Computed values

Formula; Space group; Method; Result
tetragonal In8Se; I4/mmm, No. 139; r2SCAN; "shortest In–Se distance 3.07 Å; minimum In–In interatomic distance 3.25 Å"
RbMnCrSe3; P21/m; r²SCAN+rVV10; "shortest Mn–Se distance 2.42 Å; shortest Cr–Se distance 2.49 Å; shortest Rb–Se distance 3.37 Å"
orthorhombic Cs2MnSiO4; Cmc21, No. 36; r²SCAN+U; "shortest Si–O distance 1.63 Å; shortest Mn–O distance 2.00 Å; shortest Cs–O distance 2.97 Å"
Ti6Fe5Ge; Immm; r2SCAN; "shortest Ti–Fe distance 2.58 Å; shortest Ti–Ge distance 2.67 Å"
orthorhombic Ca4Au3Al; Pmm2, No. 25; r2SCAN; "shortest Au–Al distance 2.65 Å; minimum Au–Au interatomic distance 2.87 Å; shortest Ca–Au distance 3.04 Å"
Nb3PoBr7; P3m1; r²SCAN+rVV10; "shortest Nb–Br distance 2.56 Å; shortest Nb–Po distance 2.78 Å"
tetragonal InSn2Se3; I4/mmm, No. 139; r²SCAN+rVV10; "shortest In–Se distance 2.95 Å; shortest Sn–Se distance 2.96 Å"
K2LiVAs2; Ibam; r²SCAN+rVV10; "shortest V–As distance 2.50 Å; shortest Li–As distance 2.69 Å; shortest K–Li distance 3.34 Å"
Mn4SiO4(TeO3)Br2; P21/m; r²SCAN+U+rVV10; "shortest Si–O distance 1.63 Å; shortest O–Te distance 1.90 Å; shortest Mn–O distance 2.06 Å; shortest Mn–Br distance 2.57 Å"
rhombohedral PmSc(BO3)2; R-3, No. 148; r2SCAN; "shortest B–O distance 1.38 Å; shortest Sc–O distance 2.11 Å; shortest Pm–O distance 2.39 Å"
orthorhombic RhPtAuIn; Pmmm, No. 47; r2SCAN; "shortest Pt–Au distance 2.80 Å; shortest Rh–In distance 2.80 Å"
orthorhombic Cs4AgAu3; Pmm2, No. 25; r2SCAN; "shortest Ag–Au distance 2.85 Å; minimum Au–Au interatomic distance 2.93 Å; shortest Cs–Ag distance 3.59 Å; shortest Cs–Au distance 3.59 Å"
monoclinic C13H12O5; P21, No. 4; r²SCAN+rVV10; "shortest C–H distance 1.08 Å; shortest C–O distance 1.21 Å; minimum C–C interatomic distance 1.36 Å"
BaAg6P2; P4/mmm; r2SCAN; "shortest Ag–P distance 2.55 Å; minimum Ag–Ag interatomic distance 2.89 Å; shortest Ba–P distance 3.46 Å"
CaAgTaS4; Cmcm; r²SCAN+rVV10; "shortest Ta–S distance 2.25 Å; shortest Ag–S distance 2.54 Å; shortest Ca–S distance 2.80 Å"
hexagonal Pb2(BO3)F; P63/m, No. 176; r2SCAN; "shortest B–O distance 1.38 Å; shortest Pb–O distance 2.26 Å; shortest Pb–F distance 2.48 Å"
tetragonal AgMgZn2Se4; I-42m, No. 121; r²SCAN+rVV10; "shortest Zn–Se distance 2.44 Å; shortest Mg–Se distance 2.56 Å; shortest Ag–Se distance 2.59 Å"
tetragonal ZnMn(SeO4)2; I-4m2, No. 119; r²SCAN+U; "shortest Se–O distance 1.65 Å; shortest Zn–O distance 2.20 Å; shortest Mn–O distance 2.21 Å"
orthorhombic SrLaCuTe2S; Cmcm, No. 63; r²SCAN+rVV10; "shortest Cu–S distance 2.51 Å; shortest Cu–Te distance 2.63 Å; shortest La–S distance 2.88 Å; shortest Sr–S distance 3.08 Å"
MgNiBr4; R-3m; r²SCAN+U+rVV10; "shortest Ni–Br distance 2.57 Å; shortest Mg–Br distance 2.65 Å"
rhombohedral Y2MgCu16; R3m, No. 160; r2SCAN; "minimum Cu–Cu interatomic distance 2.44 Å; shortest Mg–Cu distance 2.49 Å; shortest Y–Cu distance 2.92 Å"
triclinic C2O3F6; P-1, No. 2; r²SCAN+rVV10; "shortest C–F distance 1.32 Å; shortest C–O distance 1.39 Å; minimum O–O interatomic distance 1.43 Å"
K3TiS3; C2/m; r²SCAN+rVV10; "shortest Ti–S distance 2.30 Å; shortest K–S distance 2.99 Å"
rhombohedral Sc2CBi; R-3m, No. 166; r2SCAN; "shortest Sc–C distance 2.31 Å; shortest Sc–Bi distance 3.18 Å"
monoclinic KCoHfS3; P21/m, No. 11; r2SCAN; "shortest Co–S distance 2.28 Å; shortest Hf–S distance 2.50 Å; shortest K–S distance 3.15 Å"
Cs3CaMg2Cl9; P-3m1; r²SCAN+rVV10; "shortest Mg–Cl distance 2.49 Å; shortest Ca–Cl distance 2.69 Å; shortest Cs–Cl distance 3.62 Å"
rhombohedral Rb8IBr4Cl3; R-3m, No. 166; r²SCAN+rVV10; "shortest Rb–Br distance 3.32 Å; shortest Rb–Cl distance 3.35 Å; shortest Rb–I distance 3.48 Å"
NaCl-type SnAs; -; r2SCAN; shortest Sn–As distance 2.87 Å
monoclinic Fe2PaO4; C2/m, No. 12; r²SCAN+U; "shortest Fe–O distance 1.91 Å; shortest Pa–O distance 2.14 Å"
Ta3Ru2; P4/mmm; r2SCAN; "shortest Ta–Ru distance 2.73 Å; minimum Ta–Ta interatomic distance 2.80 Å"
orthorhombic Mg2CuGa; Cmcm, No. 63; r2SCAN; "shortest Cu–Ga distance 2.44 Å; shortest Mg–Ga distance 2.72 Å"
Cs2AgNpI6; P-3m1; r²SCAN+U; "shortest Ag–I distance 3.08 Å; shortest Np–I distance 3.12 Å; shortest Cs–I distance 4.27 Å"